Computed values

At the r²SCAN level, orthorhombic Sr<sub>5</sub>Sn<sub>2</sub>P<sub>6</sub> in Pbam shows a unit-cell volume (Z = 2) of 705.4 Å³ and a volume per atom of 27.13 Å³.
At the HSE06 level, monoclinic Cs<sub>2</sub>Tl<sub>3</sub>Cl<sub>5</sub> in C2/m shows a conventional cell volume of 772.0 Å³ and a number of atoms in the cell of 20.
At the PBEsol level, α2-Ti<sub>3</sub>Al shows a unit cell volume of 129.1 Å³ and a number of formula units Z of 2.
According to PET-OMat-S (machine-learned potential), zinc-blende GaP in F-43m has a unit-cell volume of 167.0 Å³ and a number of formula units Z of 4.